{"formula": "La2RhZn2", "sg": "C2/m", "xc": "r²SCAN", "resistivity–mean free path product along the worst axis [×10⁻¹⁶ Ω m²]": 25.7}
{"formula": "Sr₂Pt₂Ga", "sg": "#71", "xc": "r²SCAN", "avg. Bader vol. (Sr) [Å3]": 19.4, "avg. Bader vol. (Pt) [Å3]": 29.3, "avg. Bader vol. (Ga) [Å3]": 21.2}